DFT results

CaCu6Zn6 [Immm] was studied in r²SCAN, where its reflectance (450 nm) equals 69 %, its reflectance (550 nm) equals 77 %, its reflectance (633 nm) equals 82 % and its reflectance (650 nm) equals 83 %. the beryllium mercury telluride Be3HgTe4 [P-43m, No. 215] was studied in r²SCAN, where its lowest optical phonon at the zone centre (negative if imaginary) equals 51.99 cm⁻¹ and its birefringence (extraordinary less ordinary index) equals 0.000.